Calculated properties

Rb2CaPbCl6 (P21/c, No. 14) / r2SCAN+rVV10 / electron effective mass along b 0.72 m_e / effective mass m$_n$* for electrons 9° away from the a axis 1.4 m_e / electron mass 9° off the ab-plane normal 2.7 m_e
TaRb$_2$I$_2$Br$_4$ (Fmmm, no. 69) / r2SCAN+rVV10 / conduction-band effective mass along c 0.70 m_e / electron effective mass m$_e$* along the a direction 0.91 m_e
KEu(SO$_4$)$_2$·H$_2$O (P2$_1$/c, no. 14) / r2SCAN / electron effective mass m$_e$* along the a direction 35 m_e
C$_{12}$H$_{12}$BF$_2$N$_3$O (P$\bar{1}$, no. 2) / r2SCAN+rVV10 / electron effective mass along an axis tilted 3 degrees from [101] 2.2 m_e / electron effective mass along an axis tilted 17 degrees from [10$\bar{1}$] 8.3 m_e / electron effective mass at 3° from the normal to the ac plane 35 m_e
SnCa$_2$I$_6$ (P$\bar{3}$1m, no. 162) / r2SCAN+rVV10 / electron mass m* in the basal (ab) plane 1.3 m_e / conduction-band effective mass along c 1.1 m_e
KSbSeS (C2, no. 5) / r2SCAN+rVV10 / effective mass m$_n$* for electrons 6° away from the a axis 0.35 m_e / electron effective mass along b 0.37 m_e / electron mass 6° off the ab-plane normal 4.3 m_e
CrNa$_3$N$_3$ (Cmc2$_1$, no. 36) / r2SCAN / conduction-band effective mass along c 0.27 m_e / electron effective mass along b 3.3 m_e / electron effective mass m$_e$* along the a direction 13 m_e
SbI$_2$F$_6$ (P$\bar{1}$, no. 2) / r2SCAN+rVV10 / electron effective mass along an axis tilted 17 degrees from [1$\bar{1}$1] 12 m_e / electron effective mass along an axis tilted 20 degrees from [110] 20 m_e / electron effective mass along an axis tilted 11 degrees from [1$\bar{1}$$\bar{1}$] 32 m_e
CrKRb$_2$OF$_5$ (Fmm2, no. 42) / r2SCAN+U / electron effective mass m$_e$* along the a direction 8.7 m_e / electron effective mass along b 11 m_e / conduction-band effective mass along c 12 m_e
C$_{12}$H$_9$O$_3$PSe (R3c, no. 161) / r2SCAN+rVV10 / electron mass m* in the basal (ab) plane 7.3 m_e / conduction-band effective mass along c 3.8 m_e
PtTl$_2$Br$_4$Cl$_2$ (C2/m, no. 12) / r2SCAN+rVV10 / electron effective mass along b 0.46 m_e / effective electron mass at 4° to the c direction 0.48 m_e / effective mass of electrons at an angle of 4° to the normal of the (100) plane 0.75 m_e
C$_2$H$_6$Zn (P2$_1$/c, no. 14) / r2SCAN+rVV10 / electron effective mass along an axis tilted 4 degrees from [10$\bar{1}$] 0.89 m_e / electron effective mass along b 0.98 m_e / electron effective mass along an axis tilted 8 degrees from [101] 2.2 m_e
CaZn2Cl6 (C2/m) / r2SCAN+rVV10 / electron effective mass along b 0.38 m_e / electron effective mass along an axis tilted 14 degrees from [10$\bar{1}$] 0.57 m_e / electron effective mass along [101] 0.80 m_e
RbLaTiSe4 (P21/m) / r2SCAN+rVV10 / electron effective mass along b 1.2 m_e / effective electron mass at 3° to the c direction 3.7 m_e / effective mass of electrons at an angle of 3° to the normal of the (100) plane 13 m_e
HoNaRb$_2$Cl$_6$ (I4/m, no. 87) / r2SCAN+rVV10 / electron mass m* in the basal (ab) plane 3.0 m_e / conduction-band effective mass along c 1.7 m_e
UHo$_2$N$_4$ (Pbam, no. 55) / r2SCAN / conduction-band effective mass along c 2.3 m_e / electron effective mass m$_e$* along the a direction 2.5 m_e / electron effective mass along b 9.3 m_e
C$_6$H$_{12}$CaO$_{14}$P$_2$ (P$\bar{1}$, no. 2) / r2SCAN+rVV10 / electron effective mass along an axis tilted 17 degrees from [1$\bar{1}$0] 1.5 m_e / electron effective mass along an axis tilted 15 degrees from [110] 6.3 m_e
BaSr$_2$P$_2$O$_8$ (R$\bar{3}$m, no. 166) / r2SCAN / electron mass m* in the basal (ab) plane 1.5 m_e / conduction-band effective mass along c 0.89 m_e
Na2MnBr6 (P21/c) / r2SCAN+U+rVV10 / electron effective mass along b 1.6 m_e / out-of-plane (⊥ ab) electron effective mass m* 1.7 m_e / electron effective mass m$_e$* along the a direction 2.2 m_e
TaNaKCl$_6$ (P$\bar{3}$1c, no. 163) / r2SCAN+rVV10 / electron mass m* in the basal (ab) plane 4.8 m_e / conduction-band effective mass along c 8.2 m_e
SrNb2O3(PO4)2 (R-3m) / r2SCAN / electron mass m* in the basal (ab) plane 0.70 m_e / conduction-band effective mass along c 8.4 m_e
PdPbLi$_2$Cl$_8$ (P$\bar{1}$, no. 2) / r2SCAN+rVV10 / effective electron mass at 7° to the c direction 0.48 m_e / effective mass m$_n$* for electrons 26° away from the a axis 2.0 m_e / electron effective mass along an axis tilted 22 degrees from [1$\bar{1}$0] 4.9 m_e
TlCs$_2$Sb (Imm2, no. 44) / r2SCAN+rVV10 / electron effective mass m$_e$* along the a direction 0.50 m_e / conduction-band effective mass along c 1.2 m_e / electron effective mass along b 2.4 m_e
TiZn$_2$O$_4$ (C2/m, no. 12) / r2SCAN / electron effective mass along b 0.99 m_e / electron effective mass along an axis tilted 4 degrees from [10$\bar{1}$] 3.5 m_e / electron mass 26° off the ab-plane normal 4.5 m_e
PuScCsBr$_6$ (C2, no. 5) / r2SCAN+rVV10 / electron effective mass m$_e$* along the a direction 7.8 m_e / electron effective mass along b 9.9 m_e
C$_2$H$_{10}$N$_2$Nd$_2$O$_{16}$S$_4$ (P$\bar{1}$, no. 2) / r2SCAN+rVV10 / effective mass of electrons at an angle of 13° to the normal of the (100) plane 2.3 m_e / m$_e$* at 11° from b 4.3 m_e
NiZnRbCl$_6$ (C2, no. 5) / r2SCAN+U+rVV10 / electron effective mass along b 1.6 m_e
Sr$_2$SeS (P4/mmm, no. 123) / r2SCAN+rVV10 / electron mass m* in the basal (ab) plane 0.40 m_e / conduction-band effective mass along c 0.43 m_e
KBr$_2$F$_{11}$ (I4/mcm, no. 140) / r2SCAN / electron mass m* in the basal (ab) plane 2.5 m_e / conduction-band effective mass along c 15 m_e
BaMo$_3$B$_4$O$_{12}$ (C2, no. 5) / r2SCAN+U / electron effective mass m$_e$* along the a direction 2.5 m_e / electron effective mass along b 3.8 m_e
ThTl$_2$Li$_2$S$_4$ (C2/m, no. 12) / r2SCAN / electron effective mass along an axis tilted 21 degrees from [101] 0.35 m_e / electron effective mass along b 0.55 m_e / electron effective mass along an axis tilted 18 degrees from [10$\bar{1}$] 2.1 m_e
Cs$_2$TeF$_6$ (P6$_3$mc, no. 186) / r2SCAN / electron mass m* in the basal (ab) plane 1.7 m_e / conduction-band effective mass along c 1.2 m_e